First-principles data

r2SCAN+U run on Ni3(AsO4)2 (space group Cmce) finished: convex hull distance ΔE_hull = 0.0 meV/atom, density = 5.52 g/cm3; vs experimental value: Ni3(AsO4)2 (xanthiosite, P21/c): density 5.388 g/cm³ (X-ray density)
DFT (r2SCAN) run on trigonal TbH₃ (terbium trihydride) (space group P-3c1, No. 165) finished: 5d orbital population per Tb atom (occupied states) = 2.0, occupied Tb 5d band center relative to the Fermi level = -3.73 eV, 1s orbital population per H atom (occupied states) = 1.2, occupied H 1s band center relative to the Fermi level = -3.97 eV
HSE06+BSE run on Sc2MgGeO5 (space group P3m1) finished: lowest direct exciton binding energy = 0.622 eV, energy of the first bright exciton = 2.870 eV, energy at which optical absorption first reaches 10 per micrometre = 2.723 eV, reflectivity at 589 nm = 17.50 %, n(589 nm) = 2.438
hybrid DFT (HSE06) run on CuHg2BS4 (space group I-4), (100) surface, ending in S over S, from the bulk band edges finished: surface ionization potential (IP) = 5.41 eV
r2SCAN+rVV10 with HSE06 band edges run on ZnSe (100) (F-43m) grown on HfSe₃ (001) (P2₁/m) finished: valence band offset (ZnSe relative to HfSe₃) = 0.48 eV, conduction band offset (ZnSe relative to HfSe₃) = 2.00 eV
DFT (r2SCAN) run on beta-silicon nitride, hafnium–hafnium complex (HfSi–HfSi) finished: lowest energy found relative to the nearest-neighbour configuration for defects 3.89 Å apart in charge state 0 = -0.29 eV
DFT (r2SCAN) run on tetragonal BaMgAsH (space group P4/nmm, No. 129) finished: lowest zone-centre optic mode frequency (negative when imaginary) = 69.70 cm-1
DFT (r2SCAN) run on orthorhombic LiLaNi intermetallic (space group Cmcm, No. 63) finished: volume per atom = 23.0 Å³ per atom
DFT (r2SCAN) run on rhombohedral Ca₄PdAgAu₂ intermetallic (space group R-3m, No. 166) finished: unscreened plasma energy of the conduction electrons = 5.73 eV, unscreened plasma energy (minimum over polarisation directions) = 5.59 eV, lowest-energy plasmon = 7.33 eV, −ε′/ε″ (633 nm) = 0.81, absorptance averaged over the solar spectrum in the opaque limit = 32 %, luminous transmittance T_lum for a 10 nm thin film = 43 %
r2SCAN+rVV10 run on orthorhombic strontium manganese hafnium selenide Sr₂MnHfSe₅ (space group Cmc2₁, No. 36), at 600 K finished: median phonon group velocity (heat-carrying modes, κ_max direction) = 1.3 km/s, κ-weighted median phonon lifetime for transport along the most conductive direction = 2.7 ps
r2SCAN+rVV10 run on SrZr4Se8 (space group R-3m), (0001) surface, ending in half a plane of Sr over 4 Se finished: average surface stress (fxx + fyy)/2 (positive in tension) = -0.1 N/m
DFT (r2SCAN) run on tetragonal Mg₂PtBi intermetallic (space group P4/mmm, No. 123) finished: heat of formation = -0.49 eV/atom